Calculated properties

crystal	symmetry	theory	result
La6ZnGe2S14	P3	r²SCAN	elastic constant C15 2.2 GPa
MgZnSe2	Pmn21	r2SCAN+U, scaled to measurement	Mn²⁺ luminescence energy from r2SCAN+U 2.33 eV
Gd3AlO	Pm-3m	r2SCAN+rVV10	mass per unit volume 7.91 g/cm3; ΔE vs. competing phases 0 meV atom⁻¹; atomisation energy per atom 5.36 eV atom⁻¹; electronic density of states at the Fermi level N(EF) 0.35 per eV per atom
MgZn3W4O16	P2	r²SCAN	bandgap calculated with spin–orbit coupling (SOC) 3.40 eV